* BaGe6 (No. 166): r²SCAN+rVV10 volume of the conventional unit cell (hexagonal axes, Z = 3) 521.4 Å³, volume per atom 24.83 Å³